Computed values

## Mg2RuH6 (Fm-3m)
r2SCAN results
unit cell volume: 286.6 Å³
number of formula units Z: 4

## Zr2AuAl (I4/mmm)
LAK results
unit cell volume: 160.3 Å³
number of atoms in the cell: 8

## Sn3Zn4PbO12 (R3)
r²SCAN+rVV10 results
unit cell volume (hexagonal axes): 684.0 Å³
number of formula units Z: 3
volume per atom: 11.40 Å³

## ScAl2In (P4/mmm)
PBEsol results
unit cell volume (4 atoms): 74.04 Å³
volume per atom: 18.51 Å³

## Ga3ScLa2 (P6_3/mmc)
r2SCAN results
unit cell volume: 282.4 Å³
number of formula units Z: 2
volume per atom: 23.53 Å³

## BiAgSr (R-3m)
SevenNet-0 (machine-learned potential) results
unit cell volume (hexagonal axes, Z = 6): 554.8 Å³
volume per atom: 30.82 Å³

## WV2NbSi8 (Pmmm)
PET-OMat-S (machine-learned potential) results
unit cell volume (12 atoms): 163.0 Å³

## NiPt5V2Si8 (Pm)
r2SCAN results
unit cell volume: 232.4 Å³
number of atoms in the cell: 16

## PbSn2Zn3Co6 (Immm)
MACE-MPA-0 (machine-learned potential) results
unit cell volume: 328.9 Å³
number of atoms in the cell: 24
volume per atom: 13.70 Å³

## ScSbO4 (I4_1/a)
HISS results
unit cell volume: 263.1 Å³
number of atoms in the cell: 24

## Ca4GaSb (P4/mmm)
r2SCAN results
unit cell volume (6 atoms): 202.0 Å³
volume per atom: 33.66 Å³

## CdBaB2O5 (C2)
PBEsol results
unit cell volume (Z = 2): 246.3 Å³

## SiGe (I-4m2)
PBE results
unit cell volume (4 atoms): 69.67 Å³

## BiMg2ScO6 (R3)
r2SCAN results
unit cell volume (hexagonal axes): 345.6 Å³
number of atoms in the cell: 30

## Co2LaGeSb (P4/nmm)
r2SCAN results
unit cell volume: 184.6 Å³
number of atoms in the cell: 10
volume per atom: 18.46 Å³

## Zn5Ti2Si (Pbam)
r2SCAN results
unit cell volume: 228.3 Å³
number of formula units Z: 2
volume per atom: 14.27 Å³